DFT results

scandium tantalum nitride ScTaN₂ (R3̄m) / DFT (r2SCAN) / net magnetic moment 0.00 μB per formula unit
CaNbO3 (Pnma) / hybrid DFT (HSE06) / net magnetic moment 0.00 μB per formula unit
intermetallic Zr₂Zn (I4/mmm) / DFT-PBEsol / net magnetic moment 0.00 μB per formula unit
vacancy-ordered double perovskite Cs₂WCl₆ / DFT (r2SCAN) (remark: the magnetic order is undecided) / net magnetic moment 0.00 μB per formula unit